Simulation summary

CuBi (Pmma, no. 51), (001) facet, terminated by Bi over Bi and Cu
functional: r²SCAN+rVV10
vacuum work function: 3.93 eV

Ti3B5O (P-3m1, no. 164), (0001) facet
functional: r2SCAN
vacuum work function: 6.09 eV

Ti3Ga2N (P4132, no. 213), (001) facet, film thickness 8.5 Å
functional: r²SCAN+rVV10
vacuum work function: 3.85 eV

Hf5RhSb2 (I4/mcm, no. 140), (101) facet, film thickness 12.2 Å
functional: SOGGA
vacuum work function: 3.75 eV

AgIn5, (110) slab, roughly 9 Å in thickness, outermost In sites occupied by Ga
functional: PBEsol
vacuum work function: 4.32 eV

MgZr3N (Pm-3m, no. 221), (111) facet, terminated by N over MgZr3
functional: r2SCAN
vacuum work function: 4.66 eV

FeCo2Ge2 (Pmma, no. 51), (100) facet, terminated by Fe (out of FeCo) over CoGe2
functional: r2SCAN
vacuum work function: 3.97 eV

HfTaB4 (P6/mmm, no. 191), (10-12) facet
functional: r2SCAN
vacuum work function: 4.35 eV

BaIr2B2 (I4/mmm, no. 139), (001) facet, terminated by a half-occupied layer of Ba over B
functional: r2SCAN
vacuum work function: 2.16 eV

C11b molybdenum disilicide, (001) facet
functional: r2SCAN
vacuum work function: 4.58 eV
measured: MoSi2 (I4/mmm): work function = 4.73 eV

Li2Au (Fm-3m, no. 225), (100) facet
functional: PBEsol
vacuum work function: 3.18 eV

CoV (Pm-3m, no. 221), (110) facet, film thickness 6.1 Å
functional: r2SCAN
remark: doubtful
vacuum work function: 4.48 eV

W2Mn3Si (P63/mmc, no. 194), (11-22) facet
functional: r2SCAN
vacuum work function: 4.00 eV

LaScSi (I4/mmm, no. 139), (103) facet, terminated by Si over La
functional: r2SCAN
vacuum work function: 3.76 eV

Mg2In (P-62m), (0001) surface, ending in Mg3In2 over Mg3In
functional: r2SCAN
vacuum work function: 3.57 eV

Ba4PdCuZn2 (P-6m2), (11-20) surface, 6.7 Å film
functional: PBEsol
vacuum work function: 2.62 eV